DFT results

- Ca2Ga2Se2S3 (P-3m1, no. 164): r2SCAN+rVV10 first moment of the normalized calcium partial phonon density of states 202 1/cm, first moment of the normalized gallium partial phonon density of states 171 1/cm, first moment of the normalized selenium partial phonon density of states 145 1/cm, first moment of the normalized sulfur partial phonon density of states 235 1/cm
- Ag2MnSb2S6 (C2/m): r2SCAN first moment of the normalized silver partial phonon density of states 76 1/cm, first moment of the normalized manganese partial phonon density of states 136 1/cm, first moment of the normalized antimony partial phonon density of states 117 1/cm, first moment of the normalized sulfur partial phonon density of states 189 1/cm
- LiSr2SiO4F (P2_1/m, no. 11): r2SCAN first moment of the normalized lithium partial phonon density of states 393 1/cm, first moment of the normalized strontium partial phonon density of states 133 1/cm, first moment of the normalized silicon partial phonon density of states 603 1/cm, first moment of the normalized oxygen partial phonon density of states 439 1/cm, first moment of the normalized fluorine partial phonon density of states 242 1/cm
- AgMg(CO3)2 (P-1, no. 2): r2SCAN first moment of the normalized silver partial phonon density of states 136 1/cm, first moment of the normalized magnesium partial phonon density of states 305 1/cm, first moment of the normalized carbon partial phonon density of states 996 1/cm, first moment of the normalized oxygen partial phonon density of states 523 1/cm
- Pt3CrO8 (P6_3mc, no. 186): r2SCAN first moment of the normalized phonon density of states 410 1/cm, Debye temp. (from avg. phonon frequency) 786 K, maximum phonon gap width Δω_max 59 1/cm, vibrational zero-point energy 76.2 meV atom⁻¹, isochoric specific heat capacity (298 K) 0.278 kJ/(kg K)
- CsHoCdTe3 (Cmcm, no. 63): r2SCAN+rVV10 first moment of the normalized cesium partial phonon density of states 53 1/cm, first moment of the normalized holmium partial phonon density of states 87 1/cm, first moment of the normalized cadmium partial phonon density of states 101 1/cm, first moment of the normalized tellurium partial phonon density of states 98 1/cm
- BaZrGe2O7 (C2): r2SCAN first moment of the normalized barium partial phonon density of states 114 1/cm, first moment of the normalized zirconium partial phonon density of states 225 1/cm, first moment of the normalized germanium partial phonon density of states 300 1/cm, first moment of the normalized oxygen partial phonon density of states 443 1/cm
- K2LiInBi2 (Ibam, no. 72): r2SCAN+rVV10 first moment of the normalized potassium partial phonon density of states 102 1/cm, first moment of the normalized lithium partial phonon density of states 251 1/cm, first moment of the normalized indium partial phonon density of states 104 1/cm, first moment of the normalized bismuth partial phonon density of states 66 1/cm